DFT results

SevenNet-l3i5 (machine-learned potential) run on FeCr₂Se₄ (C2/m, monoclinic) finished: unit cell volume = 268.2 Å³, number of atoms in the cell = 14
MACE-MPA-0 (machine-learned potential) run on Ni5Al3 (Cmmm) finished: volume of the conventional unit cell = 186.5 Å³, number of formula units Z = 2